Simulation summary

- Co3RuP2 (Pmn21): r2SCAN+rVV10 unit cell volume (Z = 2) 133.1 Å³
- Sn2Si2Ge3C (R3m): DFT (PBE) unit cell volume (hexagonal axes, 24 atoms) 535.1 Å³
- ZrAu (P4/nmm): r2SCAN meta-GGA cell volume V (Z = 2) 79.68 Å³
- Mn4PbGe (P4/nmm): r2SCAN meta-GGA unit cell volume (Z = 2) 207.4 Å³
- CuSn4 (P3_121): DFT (PBEsol) volume of the conventional unit cell (Z = 3) 353.7 Å³, volume per atom 23.58 Å³
- Fe2BiSb3F16 (Cm): HSE06 hybrid DFT volume of the conventional unit cell (44 atoms) 676.4 Å³, volume per atom 15.37 Å³
- Xe (Fm-3m): HSE06+D3 conventional cell volume (4 atoms) 287.4 Å³
- zinc blende Si0.5Ge0.5: DFT (PBEsol) cell volume V (8 atoms) 170.0 Å³
- Ba2CoTeO6 (Fm-3m): r2SCAN+U unit cell volume 542.4 Å³, number of atoms in the cell 40
- wurtzite GaAs (P63mc): CHGNet 0.3.0 (machine-learned potential) volume of the unit cell 96.08 Å³, number of atoms in the cell 4, volume per atom 24.02 Å³
- FePt6Zn (P4/mmm): r2SCAN meta-GGA volume of the unit cell 117.7 Å³, number of atoms in the cell 8
- ordered Cd0.5Zn0.5O (R3m): DFT (PBEsol) unit-cell volume (hexagonal axes) 167.0 Å³, number of atoms in the cell 12, volume per atom 13.92 Å³